Computed values

EuLuSi4N7 (P6_3mc, No. 186) | r²SCAN shifted to the HSE06 gap | n⊥c (λ = 589 nm): 2.18 | refractive index at 589 nm for light polarized along c: 2.21
Mg4Zn12Te15Se (Cm, No. 8) | HSEsol | atomic volume: 28.8 Å^3/atom
silver scandium molybdenum oxide (AgScMoO5) (Pna2_1, No. 33) | r2SCAN | calculated lowest direct bandgap: 2.69 eV
MoNiIr intermetallic (P2_1/m, No. 11) | r2SCAN | real part ε1 of the complex permittivity for 633 nm light: 2.7 | dielectric loss factor ε″ at 633 nm wavelength: 41
R-3m MoB2(01-12) on Im-3m Nb(110) | r²SCAN+rVV10 | interfacial work of separation: 5.14 J m⁻² | minimum atom–atom distance between film and substrate: 2.29 angstrom | V_CPD: -0.40 eV
rhodium gallium antimonide (Rh5Ga2Sb) (Pbam, No. 55) | r2SCAN | net spin moment: 0.03 μB/atom
amorphous HfSiO (atomic ratio Hf:Si:O = 16.7:16.7:66.7), substitutional bismuth impurity at the hafnium site (BiHf) | HSE06 (remark: this method failed its lab check; a learned potential made the glass) | site-to-site spread (1σ) of the (+1/0) transition level above the valence band maximum: 0.41 eV | site-to-site spread (1σ) of the (0/-1) transition level above the valence band maximum: 0.06 eV | site-to-site spread (1σ) of the (-1/-2) transition level above the valence band maximum: 0.43 eV | site-to-site spread (1σ) of the (+1/-1) transition level above the valence band maximum: 0.20 eV
YNi6Ga6 intermetallic (Immm, No. 71) | r2SCAN | bulk modulus B: 150 GPa
stannite Ag2CdGeSe4 | r2SCAN | calculated lowest direct bandgap: 0.29 eV
Rh2InSn intermetallic (I4/mmm, No. 139) | r2SCAN (remark: metallic, and in good metals electrons carry most of the heat) | B/G ratio: 3.63 | speed of sound (longitudinal): 4.54 km/s | transverse acoustic velocity: 2.04 km/s | mean sound speed: 2.30 km/s | characteristic Debye temperature Θ: 268 K | glass limit of κ_lat: 0.73 W m-1 K-1
sodium cerium telluride (NaCeTe2) (R-3m, No. 166) | r²SCAN+rVV10 | average Bader volume per Na atom: 10.3 Å³ | average Bader volume per Ce atom: 22.8 Å³ | average Bader volume per Te atom: 50.5 Å³
Pd2PtSn2 (Cmc21), (100) surface, 4.3 Å film | HSE06 | WF: 4.59 eV
Cs2Ac2SeS3 (Pm), -0.8% uniaxial strain along [100] | r2SCAN | longest Ac–neighbour distance in the first coordination sphere: 3.132 angstrom | strain averaged over the two transverse directions: 0.221 %
BaGe7P12 (R-3, No. 148) | r2SCAN | pressure coefficient dω/dp of the highest optical phonon: 4.6 cm-1/GPa | γi of the highest-frequency mode: 0.52 | lowest Grüneisen parameter among modes from 50 cm-1 upward: 0.2 | bulk modulus B: 50 GPa
Mg6NiSn intermetallic (P4_2cm, No. 101) | r2SCAN | N(EF) including spin-orbit coupling: 0.25 per eV per atom
RbLiSO4 (rubidium lithium sulfate) (P2_1/c, No. 14), electrons in the conduction band | HSE06 + spin-orbit coupling | thermoelectric power (TEP) at 600 K with doping of 1e+18 per cubic centimetre: -511 uV/K | thermoelectric power (TEP) at 600 K with doping of 1e+19 per cubic centimetre: -315 uV/K | thermoelectric power (TEP) at 600 K with doping of 1e+20 per cubic centimetre: -137 uV/K
Sr2CuGaO3S (P4/nmm, No. 129), substitutional nitrogen impurity at the oxygen site (NO), site 4f at 0.75 0.25 0.29 | r²SCAN with HSE06 band edges (remark: further charges may be stable) | number of unpaired spins in charge state 0: 1 | number of unpaired spins in charge state -1: 0.00
ZrTa2CN2 (I4mm, No. 107) | PET-MAD-S 1.6 (machine-learned potential) | bulk modulus B: 244 GPa
palladium gallium phosphide (Pd5GaP) (P4/mmm, No. 123) | r²SCAN + spin-orbit coupling (remark: The undoped crystal's own electrons and holes change the coefficient by 10 μV/K or more up to 10²⁰ per cm³ at 300 K, up to 10²¹ at 600 K and up to 10²¹ at 900 K, and the second set's often at heavier doping and lower temperature too. Those values, of which some even have their sign reversed, hang on the overlap, and on giving electrons and holes the same relaxation time. r2SCAN can close a real gap) | intrinsic thermopower at 300 K with a scattering rate proportional to the density of states: 8 uV/K | intrinsic thermopower at 600 K with a scattering rate proportional to the density of states: 11 uV/K | intrinsic thermopower at 900 K with a scattering rate proportional to the density of states: 12 uV/K
La12Co6Al (Im-3) | r2SCAN | average Bader volume per La atom: 28.3 Å³ | average Bader volume per Co atom: 22.4 Å³ | average Bader volume per Al atom: 43.4 Å³
Nd2Mn3Sb4S12 (P-1, No. 2) | r2SCAN | AFM transition temperature TN with 4f local moments omitted: 65 K | mean-field ordering temperature excluding 4f moments: 205 K | Weiss constant θ without 4f-electron moments: -210 K | magnon bandwidth W: 22 meV | maximum magnon propagation speed: 7.9 km/s | slowest spin-wave velocity vsw: 0.99 km/s
cubic Co2MnSi (110) covered by cubic Ta3Al2C (110) | r²SCAN+rVV10 | interfacial work of separation: 3.83 J m⁻² | minimum atom–atom distance between film and substrate: 1.96 angstrom | V_CPD: -0.548 eV
silver niobium oxide (AgNb2O6) (P2_1/c, No. 14) | r2SCAN | largest sphere-integrated spin magnetisation: 0.41 Bohr magnetons | energy change from the most favourable altermagnetic order to the most favourable competing order: -32 meV per magnetic atom
CaGe(BO3)2 (C2/c) | r2SCAN | splitting of the top two valence bands: 0.00 eV
Sr4CaS5 (I4/mmm), at 300 K | r²SCAN+rVV10 | median mean free path of heat-carrying phonons: 47 nm | median group speed of heat-conducting phonon modes: 2.7 km/s | τ_median of heat-conducting phonons: 17 ps
thallium manganese osmium oxide (TlMn2OsO8) (Cmmm, No. 65) | HSE06 | calculated electronic band gap: 0.00 eV
scrutinyite-type stannic oxide, +0.8% biaxial strain in the (001) plane | rigid-ion Morse (force field) | E_strain: 1.784 meV atom⁻¹ | mean in-plane stress (negative in compression): 2.971 GPa
Bi6MoO12 (R-3) | strained cells' levels (r²SCAN, without spin-orbit coupling) | deformation potential constant E1 for electrons: 0.6 eV
Zr2B (C2/m) | r2SCAN | 11 component of the elastic stiffness tensor in Voigt notation: 240 GPa | 12 component of the elastic stiffness tensor in Voigt notation: 63.6 GPa | 13 component of the elastic stiffness tensor in Voigt notation: 73.0 GPa | 22 component of the elastic stiffness tensor in Voigt notation: 277 GPa | 23 component of the elastic stiffness tensor in Voigt notation: 79.5 GPa | 33 component of the elastic stiffness tensor in Voigt notation: 202 GPa
Dy3CuGeSe7 (P6_3, No. 173), substitutional nickel impurity at the copper site (NiCu), in the growth that favours it most | r²SCAN with HSE06 band edges | defect formation energy at the valence band maximum (q = +3): 0.23 eV | defect formation energy at the valence band maximum (q = +2): 0.03 eV | defect formation energy at the valence band maximum (q = +1): -0.03 eV | defect formation energy at the valence band maximum (q = 0): 0.93 eV | defect formation energy at the valence band maximum (q = -1): 2.34 eV
iron ruthenium oxide (FeRuO4) (P2_1/c, No. 14) | r²SCAN+U | first moment of the normalized phonon density of states: 380 cm^-1 | Debye temperature from the mean phonon frequency: 730 K | largest gap in the phonon spectrum: 0 cm^-1 | zero-point energy: 70.8 meV atom⁻¹ | specific isochoric heat capacity cv at T = 298 K: 0.505 J/(g K)
Hf (10-10)/1L BiOI contact | r²SCAN+rVV10 with HSE06 band edges (remark: the sheet didn't stay whole; this method failed a lab check: a barrier's change between two contacts, against spectra) | ΦBn: -0.691 eV | ΦBp: 2.75 eV